DFT results

Crystal & Space group & Case & Method & Remark & Result \\
\hline
InTeBr & P2_1/c & mobile holes (h⁺) & HSE06 with spin–orbit coupling & - & maximum power factor per unit relaxation time (PF/τ) at 300 K 3.6 ×10¹⁰ W/(m K² s); maximum power factor per unit relaxation time (PF/τ) at 600 K 9.5 ×10¹⁰ W/(m K² s); maximum power factor per unit relaxation time (PF/τ) at 900 K 16 ×10¹⁰ W/(m K² s) \\
SnTaNbO6 & Cm & mobile electrons & HSE06 with spin–orbit coupling & - & maximum power factor per unit relaxation time (PF/τ) at 300 K 6.6 ×10¹⁰ W/(m K² s); maximum power factor per unit relaxation time (PF/τ) at 600 K 16 ×10¹⁰ W/(m K² s); maximum power factor per unit relaxation time (PF/τ) at 900 K 23 ×10¹⁰ W/(m K² s) \\
BaNb2O6 & C2221 & electrons & HSE06 with spin–orbit coupling & - & maximum power factor per unit relaxation time (PF/τ) at 300 K 24 ×10¹⁰ W/(m K² s); maximum power factor per unit relaxation time (PF/τ) at 600 K 37 ×10¹⁰ W/(m K² s); maximum power factor per unit relaxation time (PF/τ) at 900 K 45 ×10¹⁰ W/(m K² s) \\
Ca3UO6 & R-3 & mobile holes (h⁺) & r2SCAN with spin–orbit coupling & - & maximum power factor per unit relaxation time (PF/τ) at 300 K 6.3 ×10¹⁰ W/(m K² s); maximum power factor per unit relaxation time (PF/τ) at 600 K 9.8 ×10¹⁰ W/(m K² s); maximum power factor per unit relaxation time (PF/τ) at 900 K 9.3 ×10¹⁰ W/(m K² s) \\
Sr4Bi2S & Cmce & mobile electrons & r2SCAN with spin–orbit coupling & The undoped crystal's own electrons and holes change the coefficient by 10 μV/K or more up to 10¹⁸ per cm³ at 900 K, and the second set's often at heavier doping and lower temperature too. Those values hang on the gap, and on giving electrons and holes the same relaxation time. r2SCAN usually makes a gap too narrow. HSE06 gives these bands a gap of 0.62 eV & maximum PF/τ at 300 K with a Seebeck coefficient of at least 100 μV/K in magnitude 1.3 ×10¹⁰ W/(m K² s); maximum PF/τ at 900 K with a Seebeck coefficient of at least 100 μV/K in magnitude 17 ×10¹⁰ W/(m K² s) \\
HfGe2O6 & C2/c & mobile holes (h⁺) & r2SCAN with spin–orbit coupling & - & maximum power factor per unit relaxation time (PF/τ) at 300 K 9.7 ×10¹⁰ W/(m K² s); maximum power factor per unit relaxation time (PF/τ) at 600 K 15 ×10¹⁰ W/(m K² s); maximum power factor per unit relaxation time (PF/τ) at 900 K 17 ×10¹⁰ W/(m K² s) \\
CuInS2 & R3m & mobile holes (h⁺) & r2SCAN with spin–orbit coupling & The undoped crystal's own electrons and holes change the coefficient by 10 μV/K or more up to 10²⁰ per cm³ at 300 K, up to 10²⁰ at 600 K and up to 10²¹ at 900 K, and the second set's often at heavier doping and lower temperature too. Those values, of which some even have their sign reversed, hang on the overlap, and on giving electrons and holes the same relaxation time. r2SCAN can close a real gap. HSE06 gives these bands a gap of 0.02 eV & maximum power factor per unit relaxation time (PF/τ) at 300 K 10 ×10¹⁰ W/(m K² s); maximum power factor per unit relaxation time (PF/τ) at 600 K 22 ×10¹⁰ W/(m K² s); maximum power factor per unit relaxation time (PF/τ) at 900 K 29 ×10¹⁰ W/(m K² s) \\
ScAlCO & P6_3mc & mobile holes (h⁺) & r2SCAN with spin–orbit coupling & - & maximum power factor per unit relaxation time (PF/τ) at 300 K 12 ×10¹⁰ W/(m K² s); maximum power factor per unit relaxation time (PF/τ) at 600 K 35 ×10¹⁰ W/(m K² s); maximum power factor per unit relaxation time (PF/τ) at 900 K 58 ×10¹⁰ W/(m K² s) \\
Ba2NdBiO6 & C2/m & mobile electrons & r2SCAN with spin–orbit coupling & - & maximum power factor per unit relaxation time (PF/τ) at 300 K 5.9 ×10¹⁰ W/(m K² s); maximum power factor per unit relaxation time (PF/τ) at 600 K 20 ×10¹⁰ W/(m K² s); maximum power factor per unit relaxation time (PF/τ) at 900 K 37 ×10¹⁰ W/(m K² s) \\
TlPt2Se3 & P-3m1 & holes & HSE06 with spin–orbit coupling & - & maximum power factor per unit relaxation time (PF/τ) at 300 K 18 ×10¹⁰ W/(m K² s); maximum power factor per unit relaxation time (PF/τ) at 600 K 44 ×10¹⁰ W/(m K² s); maximum power factor per unit relaxation time (PF/τ) at 900 K 62 ×10¹⁰ W/(m K² s) \\
V2O5 & P21/c & electrons & HSE06 with spin–orbit coupling & - & maximum PF/τ at 300 K with a Seebeck coefficient of at least 100 μV/K in magnitude 11 ×10¹⁰ W/(m K² s) \\
InGaF6 & R-3 & mobile electrons & HSE06 with spin–orbit coupling & - & maximum power factor per unit relaxation time (PF/τ) at 300 K 3.0 ×10¹⁰ W/(m K² s); maximum power factor per unit relaxation time (PF/τ) at 600 K 8.3 ×10¹⁰ W/(m K² s); maximum power factor per unit relaxation time (PF/τ) at 900 K 15 ×10¹⁰ W/(m K² s) \\
CaBi4S7 & Cm & mobile electrons & r2SCAN with spin–orbit coupling & The undoped crystal's own electrons and holes change the coefficient by 10 μV/K or more up to 10¹⁸ per cm³ at 900 K, and the second set's often at heavier doping and lower temperature too. Those values hang on the gap, and on giving electrons and holes the same relaxation time. r2SCAN usually makes a gap too narrow. HSE06 gives these bands a gap of 1.00 eV & maximum power factor per unit relaxation time (PF/τ) at 300 K 3.6 ×10¹⁰ W/(m K² s); maximum power factor per unit relaxation time (PF/τ) at 600 K 7.8 ×10¹⁰ W/(m K² s); maximum power factor per unit relaxation time (PF/τ) at 900 K 11 ×10¹⁰ W/(m K² s) \\
NbSe2Br2 & C2/m & mobile holes (h⁺) & HSE06 with spin–orbit coupling & - & maximum power factor per unit relaxation time (PF/τ) at 300 K 10 ×10¹⁰ W/(m K² s); maximum power factor per unit relaxation time (PF/τ) at 600 K 19 ×10¹⁰ W/(m K² s); maximum power factor per unit relaxation time (PF/τ) at 900 K 20 ×10¹⁰ W/(m K² s) \\
CdZnTe2 & I-42d & electrons & HSE06 with spin–orbit coupling & - & maximum power factor per unit relaxation time (PF/τ) at 300 K 1.3 ×10¹⁰ W/(m K² s); maximum power factor per unit relaxation time (PF/τ) at 600 K 3.5 ×10¹⁰ W/(m K² s); maximum power factor per unit relaxation time (PF/τ) at 900 K 7.2 ×10¹⁰ W/(m K² s) \\
Al5Sb3Te3 & Pmm2 & mobile holes (h⁺) & r2SCAN with spin–orbit coupling & The undoped crystal's own electrons and holes change the coefficient by 10 μV/K or more up to 10¹⁸ per cm³ at 900 K, and the second set's often at heavier doping and lower temperature too. Those values hang on the gap, and on giving electrons and holes the same relaxation time. r2SCAN usually makes a gap too narrow. HSE06 gives these bands a gap of 1.43 eV & maximum power factor per unit relaxation time (PF/τ) at 300 K 5.7 ×10¹⁰ W/(m K² s); maximum power factor per unit relaxation time (PF/τ) at 600 K 11 ×10¹⁰ W/(m K² s); maximum power factor per unit relaxation time (PF/τ) at 900 K 16 ×10¹⁰ W/(m K² s) \\
Rb2CdO2 & Pbcn & mobile holes (h⁺) & r2SCAN with spin–orbit coupling & The holes are so heavy that they may hop rather than move in bands, which the calculation assumes & maximum power factor per unit relaxation time (PF/τ) at 300 K 10 ×10¹⁰ W/(m K² s); maximum power factor per unit relaxation time (PF/τ) at 600 K 14 ×10¹⁰ W/(m K² s); maximum power factor per unit relaxation time (PF/τ) at 900 K 16 ×10¹⁰ W/(m K² s) \\
RbSb2Se4 & P-1 & mobile electrons & r2SCAN with spin–orbit coupling & The undoped crystal's own electrons and holes change the coefficient by 10 μV/K or more up to 10¹⁸ per cm³ at 900 K, and the second set's often at heavier doping and lower temperature too. Those values hang on the gap, and on giving electrons and holes the same relaxation time. r2SCAN usually makes a gap too narrow. HSE06 gives these bands a gap of 1.56 eV & maximum power factor per unit relaxation time (PF/τ) at 300 K 9.9 ×10¹⁰ W/(m K² s); maximum power factor per unit relaxation time (PF/τ) at 600 K 23 ×10¹⁰ W/(m K² s); maximum power factor per unit relaxation time (PF/τ) at 900 K 33 ×10¹⁰ W/(m K² s) \\
α-quartz GeO2 & - & mobile electrons & r2SCAN with spin–orbit coupling & - & maximum power factor per unit relaxation time (PF/τ) at 300 K 2.7 ×10¹⁰ W/(m K² s); maximum power factor per unit relaxation time (PF/τ) at 600 K 7.4 ×10¹⁰ W/(m K² s); maximum power factor per unit relaxation time (PF/τ) at 900 K 13 ×10¹⁰ W/(m K² s) \\
BaTeO3 & P21/m & electrons & r2SCAN with spin–orbit coupling & - & maximum power factor per unit relaxation time (PF/τ) at 300 K 11 ×10¹⁰ W/(m K² s); maximum power factor per unit relaxation time (PF/τ) at 600 K 20 ×10¹⁰ W/(m K² s); maximum power factor per unit relaxation time (PF/τ) at 900 K 29 ×10¹⁰ W/(m K² s) \\
BaNpO4(OH)·H2O & P-1 & holes & r2SCAN with spin–orbit coupling & The undoped crystal's own electrons and holes change the coefficient by 10 μV/K or more up to 10¹⁸ per cm³ at 900 K, and the second set's often at heavier doping and lower temperature too. Those values hang on the gap, and on giving electrons and holes the same relaxation time. r2SCAN usually makes a gap too narrow. HSE06 gives these bands a gap of 3.18 eV; The holes are so heavy that they may hop rather than move in bands, which the calculation assumes & maximum power factor per unit relaxation time (PF/τ) at 300 K 5.1 ×10¹⁰ W/(m K² s); maximum power factor per unit relaxation time (PF/τ) at 600 K 5.3 ×10¹⁰ W/(m K² s); maximum power factor per unit relaxation time (PF/τ) at 900 K 4.8 ×10¹⁰ W/(m K² s) \\
wurtzite CdO & P6_3mc & mobile holes (h⁺) & HSE06 with spin–orbit coupling & - & maximum power factor per unit relaxation time (PF/τ) at 300 K 11 ×10¹⁰ W/(m K² s); maximum power factor per unit relaxation time (PF/τ) at 600 K 32 ×10¹⁰ W/(m K² s); maximum power factor per unit relaxation time (PF/τ) at 900 K 55 ×10¹⁰ W/(m K² s) \\
vacancy-ordered double perovskite Cs2SnCl6 & - & mobile electrons & HSE06 with spin–orbit coupling & - & maximum power factor per unit relaxation time (PF/τ) at 300 K 2.9 ×10¹⁰ W/(m K² s); maximum power factor per unit relaxation time (PF/τ) at 600 K 7.9 ×10¹⁰ W/(m K² s); maximum power factor per unit relaxation time (PF/τ) at 900 K 13 ×10¹⁰ W/(m K² s) \\
NaBaScSi2O7 & P2_1/m & mobile holes (h⁺) & r2SCAN with spin–orbit coupling & - & maximum power factor per unit relaxation time (PF/τ) at 300 K 12 ×10¹⁰ W/(m K² s); maximum power factor per unit relaxation time (PF/τ) at 600 K 19 ×10¹⁰ W/(m K² s); maximum power factor per unit relaxation time (PF/τ) at 900 K 22 ×10¹⁰ W/(m K² s) \\
diamond cubic Si & Fd-3m & electrons & HSE06 with spin–orbit coupling & - & maximum power factor per unit relaxation time (PF/τ) at 300 K 16 ×10¹⁰ W/(m K² s); maximum power factor per unit relaxation time (PF/τ) at 600 K 58 ×10¹⁰ W/(m K² s); maximum power factor per unit relaxation time (PF/τ) at 900 K 110 ×10¹⁰ W/(m K² s) \\
monoclinic K2SnCl6 & - & mobile electrons & HSE06 with spin–orbit coupling & - & maximum power factor per unit relaxation time (PF/τ) at 300 K 3.1 ×10¹⁰ W/(m K² s); maximum power factor per unit relaxation time (PF/τ) at 600 K 8.6 ×10¹⁰ W/(m K² s); maximum power factor per unit relaxation time (PF/τ) at 900 K 14 ×10¹⁰ W/(m K² s) \\
HfSe3 & P2_1/m & mobile electrons & HSE06 with spin–orbit coupling & - & maximum power factor per unit relaxation time (PF/τ) at 300 K 25 ×10¹⁰ W/(m K² s); maximum power factor per unit relaxation time (PF/τ) at 600 K 62 ×10¹⁰ W/(m K² s); maximum power factor per unit relaxation time (PF/τ) at 900 K 120 ×10¹⁰ W/(m K² s) \\
MgGa2SiAs4 & I-42m & mobile holes (h⁺) & HSE06 with spin–orbit coupling & - & maximum power factor per unit relaxation time (PF/τ) at 300 K 8.8 ×10¹⁰ W/(m K² s); maximum power factor per unit relaxation time (PF/τ) at 600 K 33 ×10¹⁰ W/(m K² s); maximum power factor per unit relaxation time (PF/τ) at 900 K 61 ×10¹⁰ W/(m K² s) \\
ZnAl2Se2S2 & C2 & electrons & HSE06 with spin–orbit coupling & - & maximum power factor per unit relaxation time (PF/τ) at 300 K 7.4 ×10¹⁰ W/(m K² s); maximum power factor per unit relaxation time (PF/τ) at 600 K 27 ×10¹⁰ W/(m K² s); maximum power factor per unit relaxation time (PF/τ) at 900 K 53 ×10¹⁰ W/(m K² s) \\
RbY(SeO3)Cl2 & P-1 & mobile holes (h⁺) & r2SCAN with spin–orbit coupling & The holes are so heavy that they may hop rather than move in bands, which the calculation assumes & maximum power factor per unit relaxation time (PF/τ) at 300 K 5.5 ×10¹⁰ W/(m K² s); maximum power factor per unit relaxation time (PF/τ) at 600 K 7.2 ×10¹⁰ W/(m K² s); maximum power factor per unit relaxation time (PF/τ) at 900 K 7.8 ×10¹⁰ W/(m K² s) \\
Aurivillius-phase SrBi2Ta2O9 & Cmc21 & holes & r2SCAN with spin–orbit coupling & - & maximum power factor per unit relaxation time (PF/τ) at 300 K 18 ×10¹⁰ W/(m K² s); maximum power factor per unit relaxation time (PF/τ) at 600 K 26 ×10¹⁰ W/(m K² s); maximum power factor per unit relaxation time (PF/τ) at 900 K 28 ×10¹⁰ W/(m K² s) \\
BaCaZnSb2 & Cmc21 & electrons & HSE06 with spin–orbit coupling & - & maximum power factor per unit relaxation time (PF/τ) at 300 K 3.6 ×10¹⁰ W/(m K² s); maximum power factor per unit relaxation time (PF/τ) at 600 K 9.9 ×10¹⁰ W/(m K² s); maximum power factor per unit relaxation time (PF/τ) at 900 K 18 ×10¹⁰ W/(m K² s) \\